Calculated properties

## Si3Ge2C (space group No. 36)
vdW-DF3-opt1 results
unit cell volume: 402.5 Å³
number of formula units Z: 4
volume per atom: 16.77 Å³

## ScHf (space group R-3m)
r2SCAN meta-GGA results
unit cell volume (hexagonal axes): 282.2 Å³
number of formula units Z: 6